Simulation summary

## GaRh (P2<sub>1</sub>3)
r2SCAN results
unscreened plasma energy of free electrons: 1.56 eV
lowest plasmon: 18.43 eV
plasmonic quality −ε1/ε2 at 633 nm: 0.16
sunlight absorbed by an opaque piece: 43 %
daylight through a 10 nm film: 26 %
mean interband ε2 from 800 to 2500 nm: 35

## NiCu4Zn4 (I4/mmm)
r2SCAN results
unscreened plasma energy of free electrons: 7.66 eV
least unscreened plasma energy over polarisations: 7.39 eV
lowest plasmon: 11.88 eV
plasmonic quality −ε1/ε2 at 633 nm: 1.0
sunlight absorbed by an opaque piece: 24 %
daylight through a 10 nm film: 30 %